Compound	Symmetry	Method	Spectral reflectance R(λ) at 450 nm [%]	Spectral reflectance R(λ) at 550 nm [%]	Spectral reflectance R(λ) at 633 nm [%]	Spectral reflectance R(λ) at 650 nm [%]
ZrCr2	I4_1/amd	r2SCAN	52	56	57	56
Pd3Pt2Zn2	C2/m	r2SCAN	58	62	65	65